Computed values

crystal; space group; system; method; remark; result
LiTiNO; Pmmn; -; DFT-LDA; -; calculated energy gap 1.04 eV
film of Co2Si on O-terminated diamond(100); -; -; r²SCAN with HSE06 band edges; this method failed its lab check; "n-type barrier height 2.57 eV; p-type barrier height 2.72 eV"
ScSiTe3; P-31m; V_Sc defect, growth conditions most conducive to defect formation; r²SCAN+rVV10 with HSE06 band edges; further charges may be stable; ΔHf (EF = E_VBM + Eg/2) 1.87 eV
Ag2UW2O10; Pnma; -; r²SCAN; -; "energy above hull (E_hull) 0.0 meV atom⁻¹; E_coh per atom 5.86 eV per atom; crystal density 8.06 g/cm³; formation enthalpy with spin-orbit coupling -2.160 eV per atom"